Calculated properties

Calculations on C₃₁H₁₉N₃ in Cc with rVV10 yield a unit cell volume of 2109 Å³ and a number of atoms in the cell of 212.

Calculations on Cu₃TaTeS₃ in R3m with r2SCAN+rVV10 yield a unit cell volume (hexagonal axes) of 515.8 Å³ and a number of formula units Z of 3.

Calculations on Y₃PSe₂ in P3̄m1 with DFT-PBEsol yield a unit cell volume of 136.3 Å³ and a number of formula units Z of 1.

With r2SCAN+rVV10, we obtain for K₂Mg₂InCl₇ in I4/mmm a unit cell volume (24 atoms) of 612.5 Å³.

With DFT-r2SCAN, we obtain for Bi₄Mg(P₂O₇)₄ in P1 a unit cell volume (41 atoms) of 603.1 Å³.

Calculations on Sc₂MoO₆ in C2 with r2SCAN+rVV10 yield a unit cell volume of 227.5 Å³ and a number of atoms in the cell of 18.

Calculations on rock-salt GaSb with SG4 yield a unit cell volume of 182.8 Å³ and a number of atoms in the cell of 8.

Calculations on V5Ni in P2/m with MACE-MPA-0 (machine-learned potential) yield a unit cell volume (Z = 1) of 77.75 Å³ and a volume per atom of 12.96 Å³.

With r2SCAN+rVV10, we obtain for C₁₄H₁₃CuN₃OS in P1̄ a unit cell volume of 647.5 Å³ and a number of atoms in the cell of 66.

Calculations on Tl₆WO₁₂ in R3̄ with DFT-PBEsol yield a unit cell volume (hexagonal axes) of 776.3 Å³, a number of atoms in the cell of 57 and a volume per atom of 13.62 Å³.

With r2SCAN+rVV10, we obtain for alpha-Si3N4 in P31c a unit cell volume of 291.5 Å³ and a number of formula units Z of 4.

Calculations on LaIrGe in I4₁md with DFT-r2SCAN yield a unit cell volume (Z = 4) of 272.4 Å³ and a volume per atom of 22.70 Å³.

Calculations on La₇Bi₂SbN₂ in I4/mmm with r2SCAN+rVV10 yield a unit cell volume of 678.2 Å³, a number of atoms in the cell of 24 and a volume per atom of 28.26 Å³.

With r2SCAN+D4, we obtain for SrMg₂P₂O₈ in R3̄ a unit cell volume (hexagonal axes, 39 atoms) of 432.3 Å³.

With DFT-r2SCAN, we obtain for alpha-PbO2-type GeO2 in Pbcn a unit cell volume (12 atoms) of 110.0 Å³ and a volume per atom of 9.171 Å³.

Calculations on ZrTi2O6 in Pbcn with DFT-HSE06 yield a unit cell volume of 376.2 Å³ and a number of atoms in the cell of 36.

With DFT-PBEsol, we obtain for Hg4SeSTe2 in I-4 a unit cell volume (16 atoms) of 491.0 Å³ and a volume per atom of 30.69 Å³.

Calculations on CoZrNi₂Si₄ in Pmm2 with DFT-PBEsol yield a unit cell volume of 101.9 Å³ and a number of formula units Z of 1.

Calculations on zinc-blende TiC with GFN1-xTB (tight binding) yield a unit cell volume of 95.74 Å³ and a number of formula units Z of 4.

Calculations on Mg4ZnS5 in I4/m with r2SCAN+D3(BJ) yield a unit cell volume of 340.3 Å³ and a number of atoms in the cell of 20.

Calculations on Cr3MoSe8 in Pm with r2SCAN+rVV10 yield a unit cell volume of 243.1 Å³, a number of formula units Z of 1 and a volume per atom of 20.26 Å³.

Calculations on Sc₅O in C2/c with DFT-r2SCAN yield a unit cell volume (Z = 4) of 489.1 Å³.

With DFT-PBEsol, we obtain for SrB2Te4 in Cccm a unit cell volume of 767.8 Å³, a number of formula units Z of 4 and a volume per atom of 27.42 Å³.

Calculations on Ca₂Ni₄AgSb₃ in P4̄m2 with DFT-PBEsol yield a unit cell volume (Z = 1) of 186.4 Å³ and a volume per atom of 18.64 Å³.